Simulation summary

According to PBEsol, Ni₄PtFe₂Mn (space group #123) has a cell volume V of 91.70 Å³ and a number of formula units Z of 1. According to HSE06+D3, CuAlTe2 (space group I-42d) has a unit-cell volume (16 atoms) of 420.6 Å³ and a volume per atom of 26.29 Å³. At the r²SCAN+D3(BJ) level, LaTlO3 (space group P63/mmc) shows a volume of the unit cell (10 atoms) of 164.0 Å³. At the r2SCAN level, PrMn₂As₃O₁₂ (space group #15) shows a unit-cell volume of 1007 Å³ and a number of formula units Z of 4. According to r²SCANh, Hg2SnGeP4 (space group I-4) has a unit-cell volume of 378.9 Å³, a number of atoms in the cell of 16 and a volume per atom of 23.68 Å³. According to MACE-MPA-0 (machine-learned potential), PdCu₂Co₉ (space group #71) has a unit cell volume of 277.3 Å³, a number of formula units Z of 2 and a volume per atom of 11.55 Å³. At the PBE level, CoMo₃Zr₂ (space group #194) shows a unit cell volume (Z = 2) of 206.5 Å³. According to r²SCAN+rVV10, K2NaBP2 (space group R-3m) has a unit-cell volume (hexagonal axes) of 462.2 Å³ and a number of formula units Z of 3. At the r2SCAN level, GaMgY (space group #189) shows a unit cell volume of 202.4 Å³, a number of formula units Z of 3 and a volume per atom of 22.49 Å³. At the r2SCAN level, Zr₂Cu₄Se₃S₃ (space group #8) shows a cell volume of 483.8 Å³ and a number of formula units Z of 2. According to r2SCAN, Mg8Rh2Zn (space group C2/m) has a unit cell volume of 400.6 Å³ and a number of formula units Z of 2. According to r2SCAN, Pd₄TiZr (space group #63) has a unit-cell volume of 384.2 Å³, a number of formula units Z of 4 and a volume per atom of 16.01 Å³. According to HSE06, AlB2-type TaB₂ (space group #191) has a unit cell volume of 27.12 Å³ and a number of atoms in the cell of 3. At the r²SCAN+rVV10 level, Ba₄SiTeI₂ (space group #10) shows a conventional cell volume of 349.3 Å³ and a number of atoms in the cell of 8. At the r²SCAN+rVV10 level, YbCs₂I₄ (space group #139) shows a unit cell volume (14 atoms) of 692.9 Å³. At the rev-vdW-DF2 level, Pb₂SeTe (space group #166) shows a unit cell volume (hexagonal axes, 12 atoms) of 381.0 Å³. At the r2SCAN level, CdAgCl₃ (space group #12) shows a unit cell volume (Z = 4) of 495.4 Å³ and a volume per atom of 24.77 Å³. According to r²SCAN+rVV10, Ag2GeO3 (space group P212121) has a unit cell volume (Z = 4) of 338.4 Å³. At the r2SCAN level, LaPd2Al3 (space group P6/mmm) shows a volume of the conventional unit cell (6 atoms) of 111.5 Å³. At the PET-OMat-S (machine-learned potential) level, Pd₄RuFe₃Sc₈ (space group #139) shows a unit cell volume (32 atoms) of 537.6 Å³. According to r2SCAN, PdCaSr₃ (space group #8) has a unit cell volume (20 atoms) of 816.2 Å³ and a volume per atom of 40.81 Å³. At the r²SCAN+rVV10 level, BeGe₂Te (space group #160) shows a volume of the conventional unit cell (hexagonal axes, 12 atoms) of 272.0 Å³. At the r2SCAN level, In₅Rh₆Mn (space group #65) shows a conventional cell volume (24 atoms) of 385.4 Å³. At the LDA level, CdPSeTe₂ (space group #12) shows a unit-cell volume (20 atoms) of 550.7 Å³ and a volume per atom of 27.54 Å³. At the PBEsol level, InScN₂ (space group #25) shows a cell volume V of 142.9 Å³, a number of formula units Z of 3 and a volume per atom of 11.91 Å³. At the r²SCAN+rVV10 level, TmTe (space group #225) shows a volume of the conventional unit cell of 220.2 Å³ and a number of atoms in the cell of 8. At the PBE+D3(BJ) level, ZnCdTe₂ (space group #115) shows a unit cell volume of 126.9 Å³ and a number of formula units Z of 1. At the vdW-DF3-opt2 level, MgTeO₃ (space group #148) shows a unit cell volume (hexagonal axes) of 438.0 Å³ and a number of formula units Z of 6. According to MACE-MPA-0 (machine-learned potential), Ag₆Co₂Ti₅Zr₃ (space group #107) has a cell volume of 554.7 Å³ and a number of atoms in the cell of 32. At the PBE level, CuCdGe₂O₆ (space group #146) shows a volume of the conventional unit cell (hexagonal axes) of 331.5 Å³, a number of atoms in the cell of 30 and a volume per atom of 11.05 Å³. According to r²SCAN+rVV10, ScI₂Br (space group #12) has a cell volume (Z = 4) of 579.2 Å³. At the PBE level, Co₉S₈ (space group #225) shows a unit cell volume (68 atoms) of 938.4 Å³ and a volume per atom of 13.80 Å³.